compound	space group	system	theory	remark	specific surface energy [J/m^2]	expt.
HgTiN2	P63/mmc	(10-10) surface	r2SCAN	-	0.70	-
MgS₅Zn₄(11-20)	R3m, #160	thickness t = 3.8 Å	PET-MAD-S 1.6 (machine-learned potential)	-	0.45	-
B2 FNa(2 2 1)	-	-	r2SCAN	-	0.54	-
Ag₂BaSi₂(1 1 2)	I4/mmm, #139	-	PBE	-	0.64	-
Zr(0 0 1)	Fm-3m, #225	thickness t = 8.9 Å	r2SCAN	-	1.51	Zr (α (hcp), P63/mmc): mean surface energy = 1.9 J/m²
MoP	P-6m2	(11-20) surface, 4.9 Å film	LDA	doubtful: it includes the strain energy of another functional's geometry	2.68	-
Co₂Cu(1 1 0)	I4/mmm, #139	thickness t = 9.0 Å	PBE	-	2.05	-
CaNiPtSi₂(1 0 0)	I4mm, #107	NM calculation	r2SCAN	-	1.29	-